First-principles data

According to DFT-r2SCAN, Nb4AlC2 (P63/mmc) has a minimum directional plasma frequency of 1.25 eV, a largest principal plasma frequency of 4.26 eV, a ρ_0λ of 23.0 10⁻¹⁶ Ω m², a ρλ along the best axis of 16.2 10⁻¹⁶ Ω m², a resistivity × electron MFP, worst axis of 147.1 10⁻¹⁶ Ω m² and a root mean square Fermi velocity of 5.31 10⁵ m/s.
At the DFT-r2SCAN level, Mg7Ti9N16 (R-3m) shows a minimum directional plasma frequency of 1.77 eV, a largest principal plasma frequency of 3.02 eV, an intraband plasma frequency for a-axis polarisation of 3.02 eV, a plasma energy along the b direction of 3.02 eV, a plasma frequency along the c axis of 1.77 eV and a root mean square Fermi velocity of 4.17 10⁵ m/s.